First-principles data

## SrPbSn [P2/m]
r2SCAN+rVV10 results
volume of the conventional unit cell (Z = 2): 200.5 Å³
volume per atom: 33.41 Å³